Computed values

monoclinic Ge2SbTe4 [C2/m], ion: H, by: interstitial, directions: 1 by a learned potential (on structures that it relaxed and DFT didn't) -> MLIP migration barrier of interstitial H along the lowest-energy path 0.19 eV